Simulation summary

r2SCAN+rVV10 run on Pm-3m PbTiO3(100) on Fm-3m SrO(100) finished: work of separation = 1.44 J/m2, minimum distance across the interface d_min = 1.83 Å, interfacial dipole = 1.55 eV
r2SCAN+rVV10 run on InGaN2(110) [Pmc21] [wurtzite (10-10)] on top of HfZrO4(101) [P-1] [baddeleyite (-101)] finished: work of separation = 2.23 J/m2, minimum distance across the interface d_min = 1.91 Å, interfacial dipole = -0.30 eV